Calculated properties

orthorhombic Al3GaSc2 (Fmmm) by r²SCAN -> field gradient Vzz (Ga) 4.60 ×10²¹ V/m², field gradient's asymmetry (Ga) 0.05, quadrupole coupling size (Ga) 19.0 MHz, highest NQR line (Ga) 9.51 MHz
MgCdTe2 (P3m1) by r2SCAN+rVV10 -> electron density of states mass 0.15 m_e, effective density of conduction states at 300 K 1.4e+18 per cm³, distance to the next conduction band 1.08 eV, hole mass 0.95 m_e, hole density of states mass 1.6 m_e, effective density of valence states at 300 K 5e+19 per cm³
TiIr2Al8 (Immm), Au substituting for Ir, 1 in 6 by HSE -> density of states within about 0.4 eV of the Fermi level 0.183 states/eV per atom
Sr3FeRhO7 (I4mm), (001) surface, ending in O over Sr by r²SCAN -> mean surface energy 0.67 J/m², mean tensile surface stress averaged over directions 1.2 N/m
tetragonal Ti2Zr3Mg (P4/mmm) by r²SCAN -> interband ε2 (0.5 eV) 63, interband ε2 (0.75 eV) 52, interband ε2 (1 eV) 42, interband ε2 (1.25 eV) 39, interband ε2 (1.5 eV) 34, interband ε2 (2 eV) 24
orthorhombic CuPt5Y6 (Immm) by r²SCAN -> nearest neighbours (Y–Pt) 2.95 Å, nearest neighbours (Y–Cu) 3.02 Å
Rb2PbCl6 (Fm-3m) by r2SCAN+rVV10 -> field gradient Vzz (Rb) 0.00 ×10²¹ V/m², field gradient Vzz (Pb) 0.00 ×10²¹ V/m², field gradient Vzz (Cl) 17.2 ×10²¹ V/m², field gradient's asymmetry (Cl) 0.00, quadrupole coupling size (Cl) 34.0 MHz, highest NQR line (Cl) 17.0 MHz
cubic GaIn2LiF6 (Fm-3m) by r²SCAN -> distance to the next valence band 0.12 eV
tetragonal ZnAu4Cu4 (I4/mmm) by r²SCAN -> colour CIELAB (L*) 85, colour CIELAB (a*) 5, colour CIELAB (b*) 15, colour CIELAB (C*) 16
rhombohedral AgCl3 (R-3m) by PET-OMat-S (machine-learned potential) -> volume 27.8 Å³/atom
monoclinic C8H4F3N (P21/c), fluorine vacancy, Wyckoff 4e, x = 0.2, y = 0.61, z = 0.25 by r2SCAN+rVV10 with HSE06 band edges (remark: further charges may be stable) -> zero phonon line (electron capture at charge +1) 3.43 eV, relaxation energy (electron capture at charge +1) 0.28 eV, mean phonon energy (electron capture at charge +1) 115 meV, classical barrier to nonradiative capture (electron capture at charge +1) 8.82 eV, emission peak if radiative (electron capture at charge +1) 3.15 eV, emission width at 300 K (electron capture at charge +1) 0.43 eV
orthorhombic Sn4Pt (Ccce), at 300 kelvin by r²SCAN (remark: metallic, and in good metals electrons carry most of the heat; the lattice part leaves out scattering by electrons, so may be too high) -> lattice thermal conductivity 2.7 W/(m K), isotopically pure lattice thermal conductivity 2.7 W/(m K), lattice thermal conductivity in 100 nm grains 1.7 W/(m K), lattice thermal diffusivity 1.6 mm²/s, isochoric heat capacity 1.69 MJ/(m³ K), heat capacity weighted anharmonic linewidth percent of frequency 1.8
orthorhombic Ga7Fe5La (Imm2) by r²SCAN -> plasma frequency 3.52 eV, rms Fermi velocity 3.91 ×10⁵ m/s, resistivity times mean free path 19.2 ×10⁻¹⁶ Ω m², lowest plasma frequency 3.25 eV, highest plasma frequency 3.79 eV, resistivity times mean free path along best axis 17.4 ×10⁻¹⁶ Ω m²
tetragonal CaGe3 (I4/mmm) by r²SCAN -> permittivity at 633 nm (ε1) -13, permittivity at 633 nm (ε2) 19
RbUO3 (Pm-3m), K substituting for Rb, 1 in 7 by GGA-PBEsol -> lattice constant a 4.307 Å, mean distance from the doped site to its 12 nearest neighbours 3.031 Å, change in volume per atom -0.249 %
cubic Al3GaN4 (P-43m), hydrogen interstitial defect by HSE -> transition level above valence band (+1/-1) 3.09 eV, transition level below conduction band (+1/-1) 1.54 eV